r²SCAN with HSE06 band edges run on Mg2GaSbN4 (space group Pmn21, #31), missing N atom, 2a site at (0, 0.34, 0.13) (remark: further charges may be stable) finished: trap level Et − Ev (+2/+1) = 0.16 eV, trap depth Ec − Et (+2/+1) = 2.48 eV
HSE06 run on BeZnGe2As4 (space group I-4, #82), Be-site Li finished: trap level Et − Ev (0/−1) = 0.03 eV, trap depth Ec − Et (0/−1) = 1.28 eV
HSE06 run on Li2(OH)I (space group Pnma, #62), native H interstitial finished: trap level Et − Ev (+1/−1) = 3.38 eV, trap depth Ec − Et (+1/−1) = 2.07 eV
r²SCAN+rVV10 with HSE06 band edges run on chalcopyrite AgInSe2 (space group I-42d, #122), In-on-Se antisite finished: trap level Et − Ev (+2/+1) = 0.02 eV, trap depth Ec − Et (+2/+1) = 0.91 eV, trap level Et − Ev (+1/0) = 0.83 eV, trap depth Ec − Et (+1/0) = 0.10 eV
HSE06 run on BaZrO3 (space group I4/mcm, #140), native Zr interstitial (remark: further charges may be stable) finished: trap level Et − Ev (0/−1) = 4.35 eV, trap depth Ec − Et (0/−1) = 0.34 eV, trap level Et − Ev (−1/−2) = 4.60 eV, trap depth Ec − Et (−1/−2) = 0.10 eV
r²SCAN with HSE06 band edges run on 4H-SiC (space group P63mc, #186), C-site B, 2a site at (0, 0, 0.19) finished: trap level Et − Ev (0/−1) = 0.86 eV, trap depth Ec − Et (0/−1) = 2.28 eV; vs experiment: SiC (4H, P63mc): defect level above the valence band = 285 meV (for B, shallow acceptor), defect level above the valence band = 0.3 eV (for B, acceptor)
HSE06 run on Ca3Ga2N4 (space group C2/c, #15), H interstitial finished: trap level Et − Ev (+1/−1) = 2.07 eV, trap depth Ec − Et (+1/−1) = 1.11 eV
r²SCAN with HSE06 band edges run on dzharkenite (FeSe2), missing Fe atom (remark: further charges may be stable) finished: trap level Et − Ev (+4/+3) = 0.80 eV, trap depth Ec − Et (+4/+3) = 0.79 eV, trap level Et − Ev (+3/+2) = 1.05 eV, trap depth Ec − Et (+3/+2) = 0.54 eV, trap level Et − Ev (+2/+1) = 1.17 eV, trap depth Ec − Et (+2/+1) = 0.41 eV
HSE06 run on Na2BeB2O5 (space group C2/c, #15), missing B atom finished: trap level Et − Ev (−1/−2) = 4.58 eV, trap depth Ec − Et (−1/−2) = 2.18 eV, trap level Et − Ev (−2/−3) = 4.81 eV, trap depth Ec − Et (−2/−3) = 1.95 eV
HSE06 run on SrNH (space group Pnma, #62), Sr-site La finished: trap level Et − Ev (+1/0) = 3.17 eV, trap depth Ec − Et (+1/0) = 0.00 eV
DD-RSH-CAM run on ZnGaAsS (space group R3m, #160), missing S atom (remark: further charges may be stable) finished: trap level Et − Ev (+2/0) = 0.58 eV, trap depth Ec − Et (+2/0) = 1.61 eV, trap level Et − Ev (0/−2) = 1.85 eV, trap depth Ec − Et (0/−2) = 0.35 eV
HSE06 run on ordered Ba0.5Sr0.5ZnOSe (space group P3m1, #156), missing Ba atom (remark: further charges may be stable) finished: trap level Et − Ev (+4/−2) = 1.17 eV, trap depth Ec − Et (+4/−2) = 1.96 eV
HSE06 run on ordered BeTe0.6Se0.4 (space group I-4m2, #119), Te-site I, Wyckoff position 4f (0, 0.5, 0.64) finished: trap level Et − Ev (+1/−1) = 2.26 eV, trap depth Ec − Et (+1/−1) = 0.40 eV
HSE06 run on pyrophyllite dehydroxylate (Al2Si4O11), H interstitial finished: trap level Et − Ev (+1/−1) = 3.95 eV, trap depth Ec − Et (+1/−1) = 2.17 eV
r²SCAN with HSE06 band edges run on La2SiO4Se (space group Pbcm, #57), Si-site P finished: trap level Et − Ev (+1/−1) = 2.41 eV, trap depth Ec − Et (+1/−1) = 1.34 eV
r²SCAN with HSE06 band edges run on La2Zr2O7 (space group Fd-3m), Zr vacancy finished: trap level Et − Ev (+1/−1) = 1.79 eV, trap depth Ec − Et (+1/−1) = 3.81 eV
r2SCAN run on h-BN, B-site Al next to a B-on-N antisite finished: trap level Et − Ev (+2/+1) = 0.19 eV, trap level Et − Ev (+1/0) = 1.18 eV, trap level Et − Ev (0/−1) = 2.96 eV, trap level Et − Ev (−1/−2) = 4.20 eV
r²SCAN with HSE06 band edges run on BaZrF6 (space group Cmme), interstitial Zr (remark: further charges may be stable) finished: trap level Et − Ev (+1/0) = 7.50 eV, trap depth Ec − Et (+1/0) = 1.22 eV
HSE06 run on MgGa2GeN4 (space group I-42m, #121), Mg-site Ce (remark: further charges may be stable) finished: trap level Et − Ev (+2/+1) = 1.25 eV, trap depth Ec − Et (+2/+1) = 2.18 eV
r2SCAN run on amorphous La2O3, N on O's site, mean over sites (remark: the same calculation in HSE06 failed its lab check; a learned potential made the glass) finished: trap level Et − Ev (+1/0) = 1.71 eV, trap level Et − Ev (0/−1) = 1.31 eV, trap level Et − Ev (+1/−1) = 1.51 eV
HSE06 run on B4 ZnO, Zn-site Ag next to a missing O atom finished: trap level Et − Ev (+2/+1) = 0.24 eV, trap depth Ec − Et (+2/+1) = 2.29 eV, trap level Et − Ev (+1/−1) = 1.64 eV, trap depth Ec − Et (+1/−1) = 0.89 eV
HSE06 run on ordered Hf0.5Zr0.5O2 (space group Pc, #7), Hf-site La next to Hf-site Y, atomically ordered alloy (remark: the host may rearrange around La_Hf–Y_Hf(+1)) finished: trap level Et − Ev (+1/0) = 0.62 eV, trap depth Ec − Et (+1/0) = 4.97 eV
HSE06 run on CdInPS (space group R3m, #160), H interstitial finished: trap level Et − Ev (+1/0) = 1.56 eV, trap depth Ec − Et (+1/0) = 0.01 eV
DD-RSH-CAM run on Sr2Bi2O2S3 (space group C2/m), N on S's site, site 4i at 0.37 0 0.29 finished: trap level Et − Ev (0/−1) = 0.73 eV, trap depth Ec − Et (0/−1) = 1.54 eV